PET-OMat-S (machine-learned potential) gives SnNi2 [Pmmn] a lowest Γ-point phonon frequency excluding acoustic modes (imaginary reported as negative) of 40.35 cm-1.
DFT-r2SCAN predicts that SrCd2TeO6 [R-3] has a lowest Γ-point phonon frequency excluding acoustic modes (imaginary reported as negative) of 80.99 cm-1, a mean high-frequency relative permittivity of 3.911, a directionally averaged long-wavelength refractive index of 1.978 and a Δn (n_e − n_o) of -0.025.
DFT-HSE06 predicts that TiNH [F-43m] (+4.5% shear strain between [001] and [110]) has a lowest Γ-point phonon frequency excluding acoustic modes (imaginary reported as negative) of 200.7 cm-1.
SevenNet-0 (machine-learned potential) predicts that PbGeAs2 [I-42d] (on the lattice of CdGeAs2) has a lowest Γ-point phonon frequency excluding acoustic modes (imaginary reported as negative) of -46.38 cm-1.
DFT-PBEsol predicts that Ir5Re [Cmmm] (+3% biaxial strain in the (001) plane) has a lowest Γ-point phonon frequency excluding acoustic modes (imaginary reported as negative) of 79.33 cm-1.
optPBE-vdW gives Al2ZnV [I-4m2] a lowest Γ-point phonon frequency excluding acoustic modes (imaginary reported as negative) of 161.6 cm-1.
PET-OMAD-S (machine-learned potential) gives CsGaTe2 [Ama2] a lowest Γ-point phonon frequency excluding acoustic modes (imaginary reported as negative) of 17.81 cm-1.
DFT-PBEsol predicts that PdNa2S2 [Cmc21] has a lowest Γ-point phonon frequency excluding acoustic modes (imaginary reported as negative) of 32.51 cm-1.
DFT-r2SCAN gives RuPt4 [I4/m] a lowest Γ-point phonon frequency excluding acoustic modes (imaginary reported as negative) of 109.7 cm-1.
DFT-r2SCAN predicts that NbCo2Si3 [P-4m2] has a lowest Γ-point phonon frequency excluding acoustic modes (imaginary reported as negative) of 185.4 cm-1.
DFT-HSE06 predicts that CaCu [Cmcm] has a lowest Γ-point phonon frequency excluding acoustic modes (imaginary reported as negative) of 111.2 cm-1.
r2SCAN+rVV10 gives LiGeAs [R-3m] (on the lattice of LiSnAs) a lowest Γ-point phonon frequency excluding acoustic modes (imaginary reported as negative) of 31.29 cm-1.
PET-OMat-S (machine-learned potential) predicts that MgZr3 [P-6m2] has a lowest Γ-point phonon frequency excluding acoustic modes (imaginary reported as negative) of 58.23 cm-1.
Experiment gives CuAlS2 (chalcopyrite, I-42d) a refractive index of 2.4. r2SCAN+D3(BJ)-ATM gives copper aluminum disulfide [P63/mmc] a lowest Γ-point phonon frequency excluding acoustic modes (imaginary reported as negative) of 22.99 cm-1, a mean high-frequency relative permittivity of 6.315 and a directionally averaged long-wavelength refractive index of 2.513.
DFT-r2SCAN gives cesium hexachlorocerate(IV) [Fm-3m] a lowest Γ-point phonon frequency excluding acoustic modes (imaginary reported as negative) of 34.03 cm-1.
SevenNet-0 (machine-learned potential) gives CuLuOS [Cmme] a lowest Γ-point phonon frequency excluding acoustic modes (imaginary reported as negative) of 26.43 cm-1.
SevenNet-l3i5+D3(BJ) (machine-learned potential) gives Na2TeSOF4 [Cm] a lowest Γ-point phonon frequency excluding acoustic modes (imaginary reported as negative) of 55.46 cm-1.
PET-OMat-S (machine-learned potential) predicts that CdSrBa2S4 [Cmmm] has a lowest Γ-point phonon frequency excluding acoustic modes (imaginary reported as negative) of -63.97 cm-1.
DFT-r2SCAN gives SnPb3SSe3 [Cm] a lowest Γ-point phonon frequency excluding acoustic modes (imaginary reported as negative) of 24.26 cm-1.
DFT-PBEsol gives stannite copper zinc germanium selenide (+1.8% shear strain between [001] and [100]) a lowest Γ-point phonon frequency excluding acoustic modes (imaginary reported as negative) of 59.24 cm-1.
DFT-r2SCAN predicts that W2Si3C5 [R3m] has a lowest Γ-point phonon frequency excluding acoustic modes (imaginary reported as negative) of 65.31 cm-1.
DFT-HSE06 gives ZnPb2O3 [Immm] a lowest Γ-point phonon frequency excluding acoustic modes (imaginary reported as negative) of -158.9 cm-1.
PET-OMAD-S (machine-learned potential) predicts that BaPtZnIn [R3m] (+1.5% uniaxial strain along [0001]) has a lowest Γ-point phonon frequency excluding acoustic modes (imaginary reported as negative) of 53.74 cm-1.
DFT-r2SCAN predicts that AuWHf2 [P4/mmm] has a lowest Γ-point phonon frequency excluding acoustic modes (imaginary reported as negative) of 93.32 cm-1.